HSE06 run on Ca3Ge2As4 (P21/c) finished: intrinsic carrier concentration at 600 K = 4.5e+14 cm⁻³, intrinsic carrier concentration at 900 K = 4.8e+16 cm⁻³
r2SCAN + SOC run on Ag5InF8 (C2/m) (remark: The undoped crystal's own electrons and holes change the coefficient by 10 μV/K or more up to 10¹⁸ per cm³ at 600 K and up to 10²⁰ at 900 K, and the second set's often at heavier doping and lower temperature too. Those values, of which some even have their sign reversed, hang on the gap, and on giving electrons and holes the same relaxation time. r2SCAN usually makes a gap too narrow. HSE06 gives these bands a gap of 2.23 eV; The holes are so heavy that they may hop rather than move in bands, which the calculation assumes) finished: intrinsic carrier concentration at 600 K = 9.7e+16 cm⁻³, intrinsic carrier concentration at 900 K = 2.5e+18 cm⁻³
HSE06 + SOC run on Ba3Bi2MgO9 (P-3m1) finished: intrinsic carrier concentration at 600 K = 6.2e+16 cm⁻³, intrinsic carrier concentration at 900 K = 1.3e+18 cm⁻³
r2SCAN + SOC run on CdGa4Sb4Se (R3m) (remark: The undoped crystal's own electrons and holes change the coefficient by 10 μV/K or more up to 10¹⁸ per cm³ at 600 K and up to 10¹⁹ at 900 K, and the second set's often at heavier doping and lower temperature too. Those values, of which some even have their sign reversed, hang on the gap, and on giving electrons and holes the same relaxation time. r2SCAN usually makes a gap too narrow. HSE06 gives these bands a gap of 0.60 eV) finished: intrinsic carrier concentration at room temperature = 4.2e+15 cm⁻³, intrinsic carrier concentration at 600 K = 2.2e+17 cm⁻³, intrinsic carrier concentration at 900 K = 1.5e+18 cm⁻³
r2SCAN + SOC run on IrN2 (P21/c) (remark: The undoped crystal's own electrons and holes change the coefficient by 10 μV/K or more up to 10¹⁹ per cm³ at 600 K and up to 10²⁰ at 900 K, and the second set's often at heavier doping and lower temperature too. Those values hang on the gap, and on giving electrons and holes the same relaxation time. r2SCAN usually makes a gap too narrow. HSE06 gives these bands a gap of 1.10 eV) finished: intrinsic carrier concentration at room temperature = 8e+15 cm⁻³, intrinsic carrier concentration at 600 K = 2.5e+18 cm⁻³, intrinsic carrier concentration at 900 K = 2.5e+19 cm⁻³
r2SCAN + SOC run on inverse perovskite Ba3GeO (Pnma) (remark: The undoped crystal's own electrons and holes change the coefficient by 10 μV/K or more up to 10¹⁹ per cm³ at 600 K and up to 10²⁰ at 900 K, and the second set's often at heavier doping and lower temperature too. Those values hang on the gap, and on giving electrons and holes the same relaxation time. r2SCAN usually makes a gap too narrow. HSE06 gives these bands a gap of 0.57 eV) finished: intrinsic carrier concentration at room temperature = 4e+15 cm⁻³, intrinsic carrier concentration at 600 K = 1e+18 cm⁻³, intrinsic carrier concentration at 900 K = 9.5e+18 cm⁻³
r2SCAN + SOC run on Sc2S3 (Fddd) finished: intrinsic carrier concentration at 900 K = 3.4e+16 cm⁻³
HSE06 + SOC run on MgGa2SiAs4 (I-42m) finished: intrinsic carrier concentration at 900 K = 2.3e+15 cm⁻³
HSE06 + SOC run on MgHg3Te4 (P-43m) finished: intrinsic carrier concentration at room temperature = 2.2e+14 cm⁻³, intrinsic carrier concentration at 600 K = 6.8e+16 cm⁻³, intrinsic carrier concentration at 900 K = 6.3e+17 cm⁻³
HSE06 + SOC run on 3R-MoSe2 (R3m) finished: intrinsic carrier concentration at 900 K = 3.3e+16 cm⁻³